Within DFT-r2SCAN, Cl at the O position (Cl_O) in melt-quenched amorphous LaAlO3 (average over sites, Fermi level at the valence band maximum, referenced to the Cl2 and O2 molecules) (remark: the same calculation in HSE06 failed its lab check; a learned potential made the glass) is found to have a defect formation energy E_f in the +1 charge state of 0.54 eV, a defect formation energy E_f in the 0 charge state of 4.40 eV and a defect formation energy E_f in the -1 charge state of 8.23 eV.

Interstitial N in amorphous GeO2 (mean over sites, Fermi level at the valence band's top, against N2 molecules) was studied in DFT-r2SCAN (remark: the same calculation in HSE06 failed its lab check; a learned potential made the glass), where its defect formation energy E_f in the +1 charge state equals 1.82 eV, its defect formation energy E_f in the 0 charge state equals 3.31 eV, its defect formation energy E_f in the -1 charge state equals 6.24 eV and its defect formation energy E_f in the -2 charge state equals 10.47 eV.

Within RPA+ on r²SCAN's orbitals, a neutral O monovacancy (V_O) in zircon-type HfSiO4 (q=0) (remark: this method missed its lab check) is found to have a formation energy with the chemical potential set to half the energy of a free O2 molecule of 6.19 eV.

Within DFT-r2SCAN, a native O interstitial (O_i) in melt-quenched amorphous Ta2O5 (site-averaged, EF at the VBM, chemical potential referenced to molecular O2) (remark: the same calculation in HSE06 failed its lab check; a learned potential made the glass) is found to have a defect formation energy E_f in the +1 charge state of -0.06 eV, a defect formation energy E_f in the 0 charge state of 0.96 eV, a defect formation energy E_f in the -1 charge state of 2.45 eV and a defect formation energy E_f in the -2 charge state of 3.36 eV.

Sr at the Te position (Sr_Te) in melt-quenched amorphous TeO2 (mean over sites, Fermi level at the valence band's top, against fcc Sr and trigonal Te) was studied in DFT-r2SCAN (remark: the same calculation in HSE06 failed its lab check; a learned potential made the glass), where its defect formation energy E_f in the 0 charge state equals -4.82 eV, its defect formation energy E_f in the -1 charge state equals -3.23 eV and its defect formation energy E_f in the -2 charge state equals -2.62 eV.

Within DFT-r2SCAN, Y on Al's site in amorphous AlN (mean over sites, Fermi level at the valence band's top, against hcp Y and fcc Al) (remark: the same calculation in HSE06 failed its lab check in oxides; a learned potential made the glass) is found to have a defect formation energy E_f in the +1 charge state of 0.58 eV, a defect formation energy E_f in the 0 charge state of 0.69 eV and a defect formation energy E_f in the -1 charge state of 3.36 eV.

Interstitial N in amorphous Si2N2O (mean over sites, Fermi level at the valence band's top, against N2 molecules) was studied in DFT-HSE06 (remark: this method failed its lab check in oxides; a learned potential made the glass), where its defect formation energy E_f in the +1 charge state equals 1.25 eV, its defect formation energy E_f in the 0 charge state equals 2.42 eV, its defect formation energy E_f in the -1 charge state equals 3.92 eV and its defect formation energy E_f in the -2 charge state equals 7.28 eV.